Simulation summary

BeMnAl2O6 (beryllium manganese aluminum oxide) (space group Pmn2_1) was studied in r2SCAN+U, where its unit cell volume equals 171.8 Å³ and its number of atoms in the cell equals 20.
Within r2SCAN+rVV10, HoO(OH) (space group Pmn2_1) is found to have a unit cell volume (Z = 2) of 83.92 Å³ and a volume per atom of 10.49 Å³.
HgTe2O5 (space group P-1) was studied in r2SCAN+rVV10, where its unit cell volume (16 atoms) equals 255.4 Å³.
InMo6S8 (indium molybdenum sulfide) (space group R-3) was studied in r²SCAN, where its unit cell volume (hexagonal axes) equals 835.2 Å³, its number of atoms in the cell equals 45 and its volume per atom equals 18.56 Å³.